D8m Cr$_{5}$Si$_{3}$ by PBEsol -> net magnetic moment 0.00 μB per formula unit
Rh$_{2}$Sr$_{3}$ [#148] by r2SCAN -> net magnetic moment 0.4 μB per formula unit
KNaO$_{2}$C$_{2}$N$_{2}$ [#160] by r2SCAN -> net magnetic moment 0.00 μB per formula unit
TaS$_{4}$ [#10] by r2SCAN+rVV10 -> net magnetic moment 0.00 μB per formula unit
C15 PuNi2 [Fd-3m] by r2SCAN (remark: other calculations of this phase find no net moment) -> net magnetic moment 5.18 μB per formula unit
PdMgLi [#129] by r2SCAN -> net magnetic moment 0.00 μB per formula unit
GaCd$_{5}$Mn$_{2}$ [#55] by r2SCAN (remark: another spin order may be lower) -> net magnetic moment 7.62 μB per formula unit
CsAg$_{2}$Se$_{2}$O$_{6}$ [#2] by r2SCAN -> net magnetic moment 0.00 μB per formula unit
Sr2MnSnO6 [P-3m1] by HSE06 (remark: another spin order may be lower) -> net magnetic moment 3.0 μB per formula unit
GeV$_{3}$OS$_{4}$ [#38] by r2SCAN+rVV10 -> net magnetic moment 0.00 μB per formula unit
PbSnSeS [P4/nmm] by rev-vdW-DF2 -> net magnetic moment 0.00 μB per formula unit
CuCo [#187] by PBEsol -> net magnetic moment 1.68 μB per formula unit
TcTlCl$_{4}$ [#2] by r2SCAN+rVV10 -> net magnetic moment 0.00 μB per formula unit
Ni$_{2}$La$_{2}$Te$_{5}$ [#194] by r2SCAN+rVV10 -> net magnetic moment 0.55 μB per formula unit
MnBe$_{3}$KF$_{9}$ [#188] by PBE+U (remark: another spin order may be lower) -> net magnetic moment 5.00 μB per formula unit
RuFeCa$_{3}$O$_{8}$ [#160] by r2SCAN (remark: another spin order may be lower) -> net magnetic moment 5.08 μB per formula unit
karrooite (magnesium dititanate) [#63] by HSE06 -> net magnetic moment 0.00 μB per formula unit
Ag2MnSnS4 [I-42m] by r2SCAN -> net magnetic moment 0.00 μB per formula unit
GaPt$_{9}$Eu$_{2}$ [#65] by PBE+U -> net magnetic moment 0.00 μB per formula unit
PdCu$_{3}$Rb$_{2}$F$_{12}$ [#166] by r2SCAN -> net magnetic moment 0.00 μB per formula unit
Sr3Pd2O5 [Immm] by r2SCAN+rVV10 -> net magnetic moment 0.00 μB per formula unit
zinc-blende boron phosphide [#216] by r2SCAN -> net magnetic moment 0.00 μB per formula unit
TiClF3 [I4/m] by r2SCAN+rVV10 -> net magnetic moment 0.00 μB per formula unit
Ta$_{3}$GaN$_{6}$ [#1] by r2SCAN -> net magnetic moment 0.00 μB per formula unit
PrP [Fm-3m] by r2SCAN+rVV10 (remark: 4f moments left out) -> net magnetic moment 0.00 μB per formula unit
CrHfN$_{2}$ [#164] by PBE (remark: another spin order may be lower) -> net magnetic moment 2.39 μB per formula unit
CoFe$_{4}$ [#69] by LDA -> net magnetic moment 10.69 μB per formula unit
RhCa$_{2}$O$_{4}$ [#64] by r2SCAN -> net magnetic moment 1.00 μB per formula unit
WBeN$_{2}$ [#58] by r2SCANh -> net magnetic moment 0.00 μB per formula unit
NiTbB$_{4}$ [#139] by r2SCAN (remark: 4f moments left out) -> net magnetic moment 0.00 μB per formula unit
La2FeAlO6 [P4/mmm] by PBEsol (remark: another spin order may be lower) -> net magnetic moment 2.31 μB per formula unit
AuLi$_{2}$K$_{3}$ [#129] by r2SCAN -> net magnetic moment 0.00 μB per formula unit